{"formula": "cubic BAs", "sg": "F-43m", "case": "Be on B's site next to Be on B's site", "xc": "HSE06 hybrid DFT", "remark": "shallow levels aren't counted", "maximum stable defect charge q [e]": 0, "most negative stable charge state [e]": -2}
{"formula": "4H-SiC", "case": "complex of antisite C on the Si sublattice and C-site S", "xc": "HSE06 hybrid DFT", "remark": "C_Si–S_C(+2) can rearrange into a lower defect; C_Si–S_C can rearrange into a lower defect; shallow levels aren't counted", "maximum stable defect charge q [e]": 2}
{"formula": "alpha-Al₂O₃", "case": "complex of O-site N and a Cu interstitial", "xc": "HSE06 hybrid DFT", "remark": "N_O–Cu_i(+5) may not be converged; shallow levels aren't counted", "maximum stable defect charge q [e]": 5}
{"formula": "GaAs", "case": "complex of Ga-site Cu and an As vacancy", "xc": "HSE06 hybrid DFT", "remark": "shallow levels aren't counted", "maximum stable defect charge q [e]": 1}
{"formula": "diamond cubic Si", "sg": "Fd-3m", "case": "Al on Si's site next to interstitial Si", "xc": "HSE06 hybrid DFT", "remark": "Al_Si–Si_i(+2) has rearranged away from the named sites; shallow levels aren't counted", "maximum stable defect charge q [e]": 2}
{"formula": "bixbyite In₂O₃", "sg": "Ia3̄", "case": "complex of In-site Ga and an O self-interstitial", "xc": "HSE06 hybrid DFT", "remark": "shallow levels aren't counted", "maximum stable defect charge q [e]": 2, "most negative stable charge state [e]": 0}
{"formula": "wurtzite ZnO", "sg": "P63mc", "case": "Cu on Zn's site", "xc": "HSE06 hybrid DFT", "remark": "shallow levels aren't counted", "maximum stable defect charge q [e]": 1, "most negative stable charge state [e]": 0}
{"formula": "monoclinic HfO₂", "case": "complex of Hf-site Al and an O vacancy", "xc": "HSE06 hybrid DFT", "remark": "shallow levels aren't counted", "maximum stable defect charge q [e]": 2, "most negative stable charge state [e]": -2}